r2SCAN run on Ag3Ga2Al6 (No. 166) finished: σ_abs/V for a small spherical nanoparticle in water at λ = 400–700 nm = 4.5 μm²/μm³, σ_abs/V for a small spherical nanoparticle in water at λ = 700–1350 nm = 1.1 μm²/μm³
HSE06 + SOC run on ScCuSi (No. 189), valence-band holes finished: thermoelectric power (TEP) at 300 K with doping of 1e+18 per cubic centimetre = -9 uV/K, thermoelectric power (TEP) at 300 K with doping of 1e+19 per cubic centimetre = -9 uV/K, thermoelectric power (TEP) at 300 K with doping of 1e+20 per cubic centimetre = -10 uV/K, thermoelectric power (TEP) at 300 K with doping of 1e+21 per cubic centimetre = -10 uV/K